Computed values

Cu3Au-type ScPt3 by DFT-r2SCAN -> computed electronic band gap 0.00 eV
silver aluminum selenide (AgAlSe2) in No. 160 by PBEsol+D3(BJ) -> density of states N(E) averaged over approximately EF ± 0.2 eV 0.129 states/eV per atom
O20 P6 V3 in No. 20 by r²SCAN+U -> magnetization 0.14 T
BaIr2P2 in P3221 by DFT-r2SCAN -> average Bader charge of Ba 1.31 e, average Bader charge of Ir -0.43 e, average Bader charge of P -0.22 e